Computed values

Crystal	Symmetry	Functional	Result
ZrSe2	Fd-3m, no. 227	PET-OMAD-S (machine-learned potential)	conventional cell volume (Z = 16) 1190 Å³
CaSbCl	Fmmm, no. 69	DFT (LDA)	cell volume V 612.8 Å³; number of atoms in the cell 24